Computed values

1. FeRuO4 in I41md, at 300 K: r2SCAN+U κph 15 W/m-K, lattice thermal conductivity κl in the absence of isotopic disorder 15 W/m-K, κph with boundary scattering for 100 nm grains 9.1 W/m-K, lattice thermal diffusivity 5.1 mm²/s, isochoric volumetric heat capacity 2.95 MJ/(m³ K), heat-capacity-weighted anharmonic linewidth (% of frequency) 1.7